Calculated properties

With r²SCAN, we obtain for a (100)-oriented surface of ScMg2Ag intermetallic in F-43m a surface energy per unit area of 1.09 J/m². With r2SCAN+rVV10, we obtain for RbSbS3(021) in P2_1 a surface energy per unit area of 0.30 J/m². Calculations on AgAsF6 in R-3 with r²SCAN yield an electronic dielectric constant of 2.23, an ionic dielectric constant ε_ion of 2.62, a refraction index of 1.49, a double refraction of 0.016, an optical reflectivity at photon energies below E_g of 0.039 and an α_e of 7.77 Å³ per formula unit. With r²SCAN, we obtain for the (101) surface of Ta3IrRh2 in P4/mmm (5.5 Å film) a work function φ of 4.12 eV. With r2SCAN with HSE06 band edges, we obtain for N on S's site in KAg5S3 in P-62c (site 6h at 0.45 0.22 0.25) a zero-phonon line (ZPL) for hole capture at q = -1 of 0.97 eV, a Franck–Condon relaxation energy on hole trapping by the -1 charge state of 0.39 eV, a mean phonon energy ħω for hole capture at q = -1 of 18 meV, a lower bound on the Huang–Rhys factor S for hole capture in charge state -1 of 22.0, a classical NMP hole-capture barrier (initial charge state -1) of 0.21 eV and a luminescence peak if a centre of charge -1 captures a hole radiatively of 0.58 eV. Calculations on FeInHf2O6 in Pca21 with r2SCAN+U yield a cell volume per atom of 12.7 Å3/atom. Calculations on SrMg10Pd2 intermetallic in Fmmm with r²SCAN yield a real part ε_1 of the complex permittivity for 633 nm light of -16 and an imaginary part of the dielectric constant at a wavelength of 633 nm of 12. Calculations on a (100)-oriented surface of calcium zirconium oxide (Ca3Zr2O7) in Cmc2_1 with band alignment in G0W0 (on r2SCAN's bands) yield an ionisation energy of the most stable surface (G₀W₀) of 6.26 eV and a surface electron affinity from one-shot GW of -0.10 eV.